Simulation summary

| Compound | Space group | Functional | Remark | Result |
|---|---|---|---|---|
| Ni₄AlPSe₄ | P3̄m1, no. 164 | r2SCAN+rVV10 | - | formation energy ΔE_cp relative to the most competing phases 32 meV per atom |
| ZrRh₄Ir | P4/mmm, no. 123 | DFT-r2SCAN | - | formation energy ΔE_cp relative to the most competing phases 25 meV per atom; DOS at the Fermi level 0.86 per eV per atom |
| La₃Zn₃HfTaO₁₂ | Ia3̄, no. 206 | DFT-r2SCAN | - | formation energy ΔE_cp relative to the most competing phases -17 meV per atom |
| ordered Sc₀.₆In₀.₄N | R3̄m, no. 166 | DFT-r2SCAN | - | formation energy ΔE_cp relative to the most competing phases 84 meV per atom; energy of cohesion 5.35 eV atom⁻¹ |
| Al₂BiAs | I4̄2d, no. 122 | r2SCAN+rVV10 | with spin-orbit coupling | formation energy ΔE_cp relative to the most competing phases 64 meV per atom |
| Sc2Sn3N4 | R-3m | r2SCAN+rVV10 | - | formation energy ΔE_cp relative to the most competing phases 148 meV per atom; energy of cohesion 5.09 eV atom⁻¹ |
| NbCo₄In | F4̄3m, no. 216 | DFT-r2SCAN | - | formation energy ΔE_cp relative to the most competing phases 79 meV per atom; DOS at the Fermi level 0.96 per eV per atom |
| TiNb₅SnTe | Pmm2, no. 25 | r2SCAN+rVV10 | with spin-orbit coupling | formation energy ΔE_cp relative to the most competing phases 41 meV per atom |
| AlCrGeSe₅ | P1̄, no. 2 | r2SCAN+rVV10 | - | formation energy ΔE_cp relative to the most competing phases 9 meV per atom |
| SrCu₁₆Be₇Ge₇SiSe₃₂ | P4̄2m, no. 111 | DFT-HSE06 | - | formation energy ΔE_cp relative to the most competing phases 47 meV per atom |
| MgSi₈C₈ | R3̄m, no. 166 | DFT-r2SCAN | - | formation energy ΔE_cp relative to the most competing phases 30 meV per atom |